PBEsol on HSE06 bands+SOC gives electrons in the conduction band of SrCu2O2 (I4_1/amd) a m*_cond ∥ a at T = 300 K of 0.29 m_e and a transport effective mass in the c direction at 300 K of 0.48 m_e.